Ta2PdS6 in C2/m by r2SCAN + spin-orbit coupling (remark: The undoped crystal's own electrons and holes change the coefficient by 10 μV/K or more up to 10²⁰ per cm³ at 300 K, up to 10²⁰ at 600 K and up to 10²⁰ at 900 K, and the second set's often at heavier doping and lower temperature too. Those values, of which some even have their sign reversed, hang on the overlap, and on giving electrons and holes the same relaxation time. r2SCAN can close a real gap. HSE06 gives these bands a gap of 0.32 eV) => Seebeck coefficient S of the undoped material in its most conductive direction at 300 K -22 μV/K, Seebeck coefficient S of the undoped material in its most conductive direction at 600 K -9 μV/K, Seebeck coefficient S of the undoped material in its most conductive direction at 900 K -7 μV/K
La₈Al₃Ge₉ in C2/m by r²SCAN => number of 4s electrons per germanium atom in filled states 1.4, barycentre of the filled part of the Ge 4s band referenced to the Fermi energy -8.16 eV, number of 4p electrons per germanium atom in filled states 2.8, barycentre of the filled part of the Ge 4p band referenced to the Fermi energy -2.32 eV
SrBi₂S₄ in Cmcm by PBEsol => lowest q = 0 optical phonon frequency ν_opt (minus sign if imaginary) -49.05 1/cm
Sc₃FeC₄ in Immm, (001) facet, terminated by Sc over 2 C by r²SCAN => magnetization integrated within the sphere around each topmost Fe atom 2.08 μB
RbTi₂Br₉ in P2/c, interstitial Ti by r2SCAN+rVV10 with HSE06 band edges (remark: further charges may be stable) => charge-state transition level (3+/2+) referenced to the VBM 0.93 eV, charge-state transition level (3+/2+) under the CBM 1.77 eV, charge-state transition level (2+/1+) referenced to the VBM 1.47 eV, charge-state transition level (2+/1+) under the CBM 1.22 eV, charge-state transition level (1+/0) referenced to the VBM 1.88 eV, charge-state transition level (1+/0) under the CBM 0.82 eV
MgHgSe2 in P-4m2, Se on Hg's site, in the growth that favours it most by r2SCAN+rVV10 with HSE06 band edges => defect formation energy at mid-gap 1.52 eV
HfZr₂Pd₅ in Pbam by r²SCAN => Hf-site Vzz -16.7 ×10²¹ V/m², asymmetry parameter of the electric field gradient at Hf 0.66, magnitude of the Hf quadrupole coupling constant 1364 MHz, highest nuclear quadrupole resonance frequency of hafnium 279 MHz, Zr-site Vzz 3.40 ×10²¹ V/m², asymmetry parameter of the electric field gradient at Zr 0.07
CaNi₃Al₂ in P6/mmm by HSE06 => lowest q = 0 optical phonon frequency ν_opt (minus sign if imaginary) -30.00 1/cm
Pb₂CGe in Fmm2 by r²SCAN => cell volume per atom 27.6 Å3/atom
AgCuZnSnTe₄ in I4̄, temperature: 300 by HSE06 => HSE06 κph(300 K) along the crystallographic c axis from the Peierls–Boltzmann equation 2.86 W m-1 K-1
amorphous Al₂O₃-La₂O₃-SiO₂ (27 mol% La₂O₃ and 26.1 mol% SiO₂, balance Al₂O₃) by r2SCAN+rVV10 (remark: a learned potential made the glass) => average Z*(Al) 2.69 e, average Z*(La) 3.96 e, average Z*(O) -2.01 e, average Z*(Si) 3.15 e
9R Na in R-3m by r²SCAN => bulk modulus K 8 GPa; vs measured: Na (Im-3m): bulk modulus = 6.3 GPa (293 K)
MgIrCl₆ in C2 by r2SCAN+rVV10 => density of states at the Fermi level 0.61 per eV per atom
Si₅C₃ in R3m, -2% uniaxial strain along [0001] by r²SCAN => lowest q = 0 optical phonon frequency ν_opt (minus sign if imaginary) 106.0 1/cm
RbMnHfS₃ in Cmcm by r²SCAN => cell volume per atom 23.2 Å3/atom
AgTlI2 in I4/mcm, (100) surface, 8.2 Å film by HSE06 => calculated energy band gap 2.53 eV
Ra₂GdCu₂CoO₇ in Pmmm by HSE06 => calculated energy band gap 1.67 eV
Ti₄N₅ in I4/m by r²SCAN => C11 434 GPa, C12 62.5 GPa, C13 166 GPa, C33 517 GPa, C44 170 GPa, C66 178 GPa
Mo₅B₆ in Cmmm by PBEsol => net spin moment 0.00 μB per atom
In3AlAs3Sb in Pmm2, at 0.5 GPa by CHGNet 0.3.0 (machine-learned potential) => lowest q = 0 optical phonon frequency ν_opt (minus sign if imaginary) 22.43 1/cm
Pd2Si in P31m, Pt substituting for Pd (4-fold site), 1 in 18 by r²SCAN => electronic DOS in a window of about ±0.4 eV centered on the Fermi energy 0.214 states/eV per atom
MgHfAu₄ in C2/m by r²SCAN => product of resistivity and electron mean free path along the least favourable axis 26.3 ×10⁻¹⁶ Ω m²
In4AsP3 in Amm2, (010) surface, ending in In2P2 over In2AsP, from the bulk band edges by r2SCAN+rVV10 => surface electron affinity 4.51 eV
Ag₂SnSb₂ in R3̄m, on the lattice of Au2SnSb2 by HLE17 => electronic DOS in a window of about ±0.2 eV centered on the Fermi energy 0.475 states/eV per atom
chromium orthoniobate in I4̄m2 by r2SCAN+U => cell volume per atom 12.0 Å3/atom
monoclinic HfO2 in P21/c, Lu on Hf's site next to a vacancy of O by r²SCAN => ΔE relative to the closest pair (lowest found, q = +1, d = 3.57 Å) 0.30 eV, ΔE relative to the closest pair (lowest found, q = +1, d = 3.73 Å) 0.43 eV, ΔE relative to the closest pair (lowest found, q = +1, d = 3.92 Å) 0.35 eV, ΔE relative to the closest pair (lowest found, q = +1, d = 4.28 Å) 0.41 eV, ΔE relative to the closest pair (lowest found, q = +1, d = 4.52 Å) 0.38 eV, ΔE relative to the closest pair (lowest found, q = +1, d = 4.77 Å) 0.36 eV
monobasic calcium phosphate in P1̄, mobile electrons by r2SCAN + spin-orbit coupling => Seebeck coefficient α for a doping density of 1e+18/cm³ at 900 K -551 μV/K, Seebeck coefficient α for a doping density of 1e+19/cm³ at 900 K -354 μV/K, Seebeck coefficient α for a doping density of 1e+20/cm³ at 900 K -170 μV/K
Y2RhAu3Ga4 in P-4m2 by r²SCAN => average atomic basin volume of yttrium from Bader analysis 16.1 Å3, average atomic basin volume of rhodium from Bader analysis 20.2 Å3, average atomic basin volume of gold from Bader analysis 25.1 Å3, average atomic basin volume of gallium from Bader analysis 15.3 Å3
Cs₄UO₅ in I4/m by r²SCAN => energy above the convex hull 81 meV/atom, atomisation energy per atom 4.57 eV/atom, mass density 5.96 g/cm³, formation energy per atom including spin-orbit coupling -2.354 eV/atom
Zn₃BeS₄ in I4̄2m by r²SCAN (remark: without LO-TO splitting) => highest-frequency Γ mode without LO–TO splitting 515 1/cm
NaCaBeF5 in C2/c by r²SCAN => average electron effective mass 0.63 m₀
zinc-blende aluminum monophosphide, Ti dopant on an Al site by r2SCAN with HSE06 band edges => no-phonon line energy for hole trapping by the defect in charge state 0 1.34 eV, structural relaxation energy after a defect of charge 0 captures a hole 0.19 eV, average phonon energy for hole capture in charge state 0 46 meV, lower-bound estimate of the Huang–Rhys parameter S for hole trapping in charge state 0 4.1, classical barrier ΔEb for non-radiative hole capture in the 0 charge state 1.77 eV, emission maximum assuming radiative hole capture by a center of charge 0 1.15 eV